Calculated properties

At the r2SCAN meta-GGA level, CdPt5P (P4/mmm, no. 123) shows a shear modulus μ of 66.5 GPa, a Young's modulus of 181 GPa, a Poisson's ratio σ of 0.36, a density of 16.9 g/cm^3, an incompressibility K of 219 GPa and a universal anisotropy index (5G_V/GR + KV/KR − 6) of 1.1. At the r2SCAN meta-GGA level, AgCu3 (Cmmm, no. 65) shows a ΔEf of 0.12 eV atom⁻¹. According to GGA-PBEsol, In5PAsSb3 (R3m, no. 160) has a calculated VBM–CBM gap of 0.00 eV. According to r2SCAN meta-GGA, YLaB12 (Fm-3m, no. 225) has an ε2^inter(0.5 eV) of 1.8, an ε2^inter(0.75 eV) of 0.65, an ε2^inter(1 eV) of 0.41, an ε2^inter(1.25 eV) of 0.28, an ε2^inter(1.5 eV) of 0.23 and an ε2^inter(2 eV) of 0.88. According to r2SCAN meta-GGA, the (10-11) surface of La3FeSiS7 (P63) (ending in half a plane of S over LaS, from the bulk band edges) has a surface electron affinity of 4.07 eV. According to r²SCAN+rVV10, Ra6S5 (C2/m) has a sulfur 3p occupation number per atom of 5.5 and a sulfur 3p band centre (filled states only, Fermi level at zero) of -3.49 eV. According to r2SCAN meta-GGA, the (112) facet of BiIn2Ba5 (I4/mcm, no. 140) (2 Ba termination above Ba and, on the other side, Ba termination above 2 Ba) has an average surface energy of 0.42 J/m2 and a tensile surface stress averaged over both faces and all in-plane directions of 0.5 N/m. At the r2SCAN meta-GGA level, Be2Rh (Fddd, no. 70) shows a net magnetization of 0.00 μB per atom. According to r²SCAN+rVV10, the (10-14) facet of Pb2SeS (R-3m, no. 166) has a surface IP of 4.52 eV. According to BLYP, A15 Mo3Ge has an electronic DOS in a window of about ±0.4 eV centered on the Fermi energy of 0.518 states/eV per atom. According to r2SCAN meta-GGA, WMn5 (F-43m) has a ⟨V_Bader⟩(W) of 17.9 Å3 and a ⟨V_Bader⟩(Mn) of 11.8 Å3. At the r²SCAN with spin–orbit coupling level, mercury pyroantimonate (Hg2Sb2O7) (Fd-3m, no. 227) shows a SOC-induced valence-band spin splitting of 0.00 meV, a spin-splitting coefficient αVB of 0.00 eV Å, a magnitude of the conduction-band spin splitting of 0.00 meV and a linear spin-splitting coefficient of the conduction band of 0.00 eV Å.